Calculated properties

SnZn3GeTe5 (R3m, #160) | HSE06 | computed band gap 1.31 eV
Pb2As3O6Cl (Pnma) | r²SCAN+rVV10 shifted to the HSE06 gap | refractive index at long wavelengths 2.07 | electronic permittivity 4.30 | refractive index at 589 nm 2.13 | birefringence at long wavelengths 0.028 | birefringence at 589 nm 0.028 | Abbe number 26
Au3Hf (I4/mmm, #139) | r2SCAN | plasma frequency 5.66 eV | rms Fermi velocity 7.23 ×10⁵ m/s | resistivity times mean free path 11.5 ×10⁻¹⁶ Ω m² | lowest plasma frequency 4.75 eV | highest plasma frequency 6.07 eV | resistivity times mean free path along best axis 10.0 ×10⁻¹⁶ Ω m²
ReNdLi2N4 (Pmn2_1, #31) | HSE06 (remark: 4f levels left out) | computed band gap 3.23 eV
ordered LiCuHg0.5Zn0.5Sn0.5Si0.5S4 (P2, #3), sulfur monovacancy | the study of a defect in HSE06 (with r²SCAN's lattice and size correction) | defect's donor level by HSE06, below the conduction-band bottom 2.22 eV | defect's acceptor level by HSE06, above the valence-band top 1.92 eV | distance of the anion vacancy's deepest level from a band edge, by HSE06 0.43 eV
AlAuMn (P4/mmm, #123) | r2SCAN | mean Bader charge (Mn) 0.19 e | mean Bader charge (Au) -1.35 e | mean Bader charge (Al) 1.16 e
ordered W0.25Mo0.75Te0.5SeS0.5 (P3m1, #156) | r²SCAN+rVV10 | formation energy -0.60 eV/atom
C6H5Cl2NO (P21/c) | r²SCAN+rVV10 | energy above hull 239 meV/atom | cohesive energy 4.81 eV/atom | density 1.71 g/cm³
Nb5S4 (I4/m, #87) | r2SCAN | net magnetic moment 0.00 μB/atom
AlNi3Fe (C2/m, #12) | r2SCAN | magnetisation 0.80 T | spin polarisation at Fermi level -54 %
AlNiMg2 (P6_3/mmc, #194) | PBEsol | density of states within about 0.4 eV of the Fermi level 0.367 states/eV per atom
Cr5Ge (C2/m) | r2SCAN | formation energy 0.02 eV/atom